{"formula": "Cs2LiAlBi2", "sg": "Ibam", "xc": "r2SCAN+rVV10 shifted to the HSE06 gap", "calculated offset of the absorption onset above the band gap [eV]": 0.18, "E_onset (direct absorption, α = 10/μm) [eV]": 1.95, "absorption coefficient at 589 nm from direct transitions [per μm]": 13, "ideal PCE at 0.5 μm absorber thickness (direct transitions only) [%]": 27.5}
{"formula": "monoclinic Cr1 O6 Sn1 Sr2", "sg": "No. 12", "xc": "r2SCAN+U shifted to the HSE06 gap", "calculated offset of the absorption onset above the band gap [eV]": 0.32, "E_onset (direct absorption, α = 10/μm) [eV]": 3.30, "absorption coefficient at 589 nm from direct transitions [per μm]": 0.027, "ideal PCE at 0.5 μm absorber thickness (direct transitions only) [%]": 12.1}
{"formula": "TlYTe2", "sg": "R-3m", "xc": "r2SCAN+rVV10 shifted to the HSE06 gap", "calculated offset of the absorption onset above the band gap [eV]": 1.50, "E_onset (direct absorption, α = 10/μm) [eV]": 2.95, "absorption coefficient at 589 nm from direct transitions [per μm]": 0.022, "ideal PCE at 0.5 μm absorber thickness (direct transitions only) [%]": 4.4}
{"formula": "orthorhombic As1 H1 Rb2", "sg": "No. 63", "xc": "r2SCAN+rVV10 shifted to the HSE06 gap", "calculated offset of the absorption onset above the band gap [eV]": 0.32, "E_onset (direct absorption, α = 10/μm) [eV]": 2.61, "absorption coefficient at 589 nm from direct transitions [per μm]": 4.4, "ideal PCE at 0.5 μm absorber thickness (direct transitions only) [%]": 19.0}
{"formula": "monoclinic Ce1 Cu2 Rb2 Se4", "sg": "No. 12", "xc": "r2SCAN+rVV10 shifted to the HSE06 gap", "calculated offset of the absorption onset above the band gap [eV]": 0.22, "E_onset (direct absorption, α = 10/μm) [eV]": 1.91, "absorption coefficient at 589 nm from direct transitions [per μm]": 15, "ideal PCE at 0.5 μm absorber thickness (direct transitions only) [%]": 24.4}
{"formula": "FeWO4", "sg": "Pbcn", "xc": "r2SCAN+U shifted to the HSE06 gap", "calculated offset of the absorption onset above the band gap [eV]": 0.06, "E_onset (direct absorption, α = 10/μm) [eV]": 3.47, "absorption coefficient at 589 nm from direct transitions [per μm]": 1.8, "ideal PCE at 0.5 μm absorber thickness (direct transitions only) [%]": 16.1}
{"formula": "monoclinic Co3 Ni1 O16 P4", "sg": "No. 6", "xc": "r2SCAN+U shifted to the HSE06 gap", "calculated offset of the absorption onset above the band gap [eV]": 0.00, "E_onset (direct absorption, α = 10/μm) [eV]": 2.00, "absorption coefficient at 589 nm from direct transitions [per μm]": 19, "ideal PCE at 0.5 μm absorber thickness (direct transitions only) [%]": 27.6}
{"formula": "orthorhombic N4 Na2 Re1 Y1", "sg": "No. 24", "xc": "r2SCAN shifted to the HSE06 gap", "calculated offset of the absorption onset above the band gap [eV]": 0.03, "E_onset (direct absorption, α = 10/μm) [eV]": 3.20, "absorption coefficient at 589 nm from direct transitions [per μm]": 0.00, "ideal PCE at 0.5 μm absorber thickness (direct transitions only) [%]": 10.6}
{"formula": "rhombohedral Po1 Sb2 Se2", "sg": "No. 160", "xc": "r2SCAN+rVV10 shifted to the HSE06 gap", "calculated offset of the absorption onset above the band gap [eV]": 0.00, "E_onset (direct absorption, α = 10/μm) [eV]": 1.02, "absorption coefficient at 589 nm from direct transitions [per μm]": 85, "ideal PCE at 0.5 μm absorber thickness (direct transitions only) [%]": 21.5}
{"formula": "orthorhombic Cu1 In1 La2 Se4", "sg": "No. 63", "xc": "r2SCAN+rVV10 shifted to the HSE06 gap", "calculated offset of the absorption onset above the band gap [eV]": 0.29, "E_onset (direct absorption, α = 10/μm) [eV]": 2.90, "absorption coefficient at 589 nm from direct transitions [per μm]": 1.3, "ideal PCE at 0.5 μm absorber thickness (direct transitions only) [%]": 20.0}
{"formula": "NaLi2Sb3S6", "sg": "C2/m", "xc": "r2SCAN shifted to the HSE06 gap", "calculated offset of the absorption onset above the band gap [eV]": 0.38, "E_onset (direct absorption, α = 10/μm) [eV]": 2.51, "absorption coefficient at 589 nm from direct transitions [per μm]": 3.0, "ideal PCE at 0.5 μm absorber thickness (direct transitions only) [%]": 21.1}
{"formula": "monoclinic Ag4 F7 Rh1", "sg": "No. 12", "xc": "r2SCAN shifted to the HSE06 gap", "calculated offset of the absorption onset above the band gap [eV]": 0.13, "E_onset (direct absorption, α = 10/μm) [eV]": 4.20, "absorption coefficient at 589 nm from direct transitions [per μm]": 1.2, "ideal PCE at 0.5 μm absorber thickness (direct transitions only) [%]": 15.8}
{"formula": "Tl5SbSe4", "sg": "C2/m", "xc": "r2SCAN+rVV10 shifted to the HSE06 gap", "calculated offset of the absorption onset above the band gap [eV]": 0.16, "E_onset (direct absorption, α = 10/μm) [eV]": 1.56, "absorption coefficient at 589 nm from direct transitions [per μm]": 33, "ideal PCE at 0.5 μm absorber thickness (direct transitions only) [%]": 10.8}
{"formula": "hexagonal Se4 Te2 W3", "sg": "No. 187", "xc": "r2SCAN shifted to the HSE06 gap+SOC", "calculated offset of the absorption onset above the band gap [eV]": 0.53, "E_onset (direct absorption, α = 10/μm) [eV]": 1.88, "absorption coefficient at 589 nm from direct transitions [per μm]": 17, "ideal PCE at 0.5 μm absorber thickness (direct transitions only) [%]": 18.0}
{"formula": "hexagonal As2 Ba2 Mg2 O1", "sg": "No. 194", "xc": "r2SCAN+rVV10 shifted to the HSE06 gap", "calculated offset of the absorption onset above the band gap [eV]": 0.54, "E_onset (direct absorption, α = 10/μm) [eV]": 2.55, "absorption coefficient at 589 nm from direct transitions [per μm]": 0.00, "ideal PCE at 0.5 μm absorber thickness (direct transitions only) [%]": 13.0}
{"formula": "tetragonal Ho1 N5 Sm4", "sg": "No. 79", "xc": "r2SCAN shifted to the HSE06 gap", "remark": "4f levels left out", "calculated offset of the absorption onset above the band gap [eV]": 0.25, "E_onset (direct absorption, α = 10/μm) [eV]": 1.16, "absorption coefficient at 589 nm from direct transitions [per μm]": 23, "ideal PCE at 0.5 μm absorber thickness (direct transitions only) [%]": 20.2}